Calculated properties

Task: estimate the DFT (r2SCAN) result for Fe7Rh2Pd3 (P-4m2).
Answer: cell volume V (12 atoms) 158.6 Å³ and volume per atom 13.22 Å³

Task: estimate the r2SCAN+rVV10 result for Cs2H2Te (C2/c).
Answer: cell volume 685.0 Å³ and number of formula units Z 4